Formula, Symmetry, Theory, Result
KAlBi, I41/amd, DFT (r2SCAN), cell volume V (Z = 16) 1930 Å³
NbIr2, I41/amd, DFT (r2SCAN), cell volume V (24 atoms) 365.8 Å³
Sr2PbWO6, P21/c, DFT (r2SCAN), cell volume V 299.4 Å³; number of formula units Z 2
Mg2CdZnSe4, Pmm2, r2SCAN+D3(BJ)-ATM, cell volume V 205.0 Å³; number of formula units Z 1
In4P3Bi, Amm2, PET-MAD-S 1.6 (machine-learned potential), cell volume V 456.6 Å³; number of formula units Z 2
PdTe2, P-3m1, vdW-DF2, cell volume V (Z = 1) 89.61 Å³; volume per atom 29.87 Å³
Nb4SbSe8, F-43m, DFT-PBEsol, cell volume V 1180 Å³; number of atoms in the cell 52
NaGe3P3, Pmc21, DFT (LDA), cell volume V (Z = 2) 298.9 Å³; volume per atom 21.35 Å³
Ca5Ag, C2/m, PET-MAD-S 1.6 (machine-learned potential), cell volume V (Z = 2) 443.1 Å³
HfTaC2, R-3m, DFT-PBEsol, cell volume V (hexagonal axes) 138.2 Å³; number of formula units Z 3; volume per atom 11.52 Å³
NdPd4Sb12, Im-3, DFT (r2SCAN), cell volume V 875.2 Å³; number of formula units Z 2
CdMg3SeTe3, Pmm2, MACE-MPA-0 (machine-learned potential), cell volume V 264.9 Å³; number of atoms in the cell 8
Mo3CoPt2Ni2, Pmmm, DFT-PBEsol, cell volume V 106.1 Å³; number of atoms in the cell 8; volume per atom 13.26 Å³
BaReO3Cl3, P31c, r2SCAN+rVV10, cell volume V (Z = 2) 374.9 Å³
Li2ScIn, Fm-3m, DFT-PBEsol, cell volume V (Z = 4) 279.7 Å³
YCuTeS, Cm, hybrid DFT (HSE06), cell volume V (16 atoms) 390.1 Å³
Cs2Pt3S4, Fmmm, DFT-PBE, cell volume V 1050 Å³; number of atoms in the cell 36
Nb2VBi, P4/mmm, r2SCAN+SOC, cell volume V (4 atoms) 74.46 Å³
BaCaMgBi2, Cmc21, r2SCAN+rVV10, cell volume V 692.0 Å³; number of atoms in the cell 20
CaTa4O11, P6322, vdW-DF2, cell volume V 439.4 Å³; number of atoms in the cell 32; volume per atom 13.73 Å³
TiHfIn, P4/nmm, SG4, cell volume V 124.9 Å³; number of formula units Z 2
Pd3CdPbS2, R-3m, DFT (r2SCAN), "cell volume V (hexagonal axes, 21 atoms) 416.6 Å³; volume per atom 19.84 Å³"
Ca3B2N4, Pm-3m, r2SCAN+rVV10, cell volume V (Z = 3) 376.9 Å³; volume per atom 13.96 Å³
IrBi2, Pbcn, DFT (r2SCAN), cell volume V 310.1 Å³; number of formula units Z 4